DFT results

With DFT-r2SCAN, we obtain for TiNbCo2 (P4/mmm) a mean spins with what they induce (Co) of 1.46 μB.
Calculations on trigonal ZrFe2P2 (#164) with DFT-r2SCAN (remark: With all its spins parallel, the crystal lies 65 meV per spin above this order in r2SCAN, which is far more than in the model. So its spins don't follow the model, and none of these values can be relied on) yield a mean spins with what they induce (Fe) of 2.03 μB.
Calculations on triclinic Mg2ScMoO6 (#1) with r²SCAN+U yield a mean spins with what they induce (Mo) of 1 μB.
With r²SCAN+U, we obtain for cubic perovskite RbMnCl3 a mean spins with what they induce (Mn) of 5 μB.
Calculations on BaFeCr2O8 (C2/m) with r²SCAN+U yield a mean spins with what they induce (Fe) of 4 μB.
With r²SCAN+U, we obtain for orthorhombic FePdPt2O6 (#65) a mean spins with what they induce (Fe) of 4 μB.
Calculations on monoclinic Y3IrO7 (#11) with DFT-r2SCAN yield a mean spins with what they induce (Ir) of 2 μB.
With DFT-r2SCAN, we obtain for monoclinic NaY2IrO6 (#14) a mean spins with what they induce (Ir) of 2 μB.
With DFT-r2SCAN, we obtain for AgIr2O6 (P-31m) a mean spins with what they induce (Ir) of 1.31 μB.
Calculations on orthorhombic FrMgVF6 (#74) with r²SCAN+U yield a mean spins with what they induce (V) of 2 μB.
Calculations on Sr2YIrO6 (Fm-3m) with DFT-r2SCAN yield a mean spins with what they induce (Ir) of 1.98 μB.
With DFT-r2SCAN, we obtain for tetragonal LaMnSbO (#129) a mean spins with what they induce (Mn) of 4.54 μB.
With DFT-r2SCAN, we obtain for orthorhombic Ti2PdCu (#47) a mean spins with what they induce (Ti) of 0.88 μB.
Calculations on cubic Cd3MnS4 (#215) with r²SCAN+rVV10 yield a mean spins with what they induce (Mn) of 5 μB.
Calculations on monoclinic Li4CoSnO6 (#5) with r²SCAN+U yield a mean spins with what they induce (Co) of 1 μB.
Calculations on rhombohedral AgRuO3 (#148) with DFT-r2SCAN yield a mean spins with what they induce (Ru) of 2.46 μB.
With DFT-r2SCAN, we obtain for trigonal PaNbMoO6 (#163) a mean spins with what they induce (Nb) of 0.95 μB and a mean spins with what they induce (Mo) of 2.85 μB.
Calculations on rhombohedral Rb2Pt3NpO12 (#166) with DFT-r2SCAN yield a mean spins with what they induce (Pt) of 0.99 μB.
Calculations on tetragonal CaLaFeO4 (#107) with DFT-r2SCAN yield a mean spins with what they induce (Fe) of 4.69 μB.
With r²SCAN+U+rVV10, we obtain for monoclinic FeSn2(BO3)2 (#12) a mean spins with what they induce (Fe) of 4 μB.
Calculations on Fe(SO4)2 (C2/m) with DFT-r2SCAN yield a mean spins with what they induce (Fe) of 3.98 μB.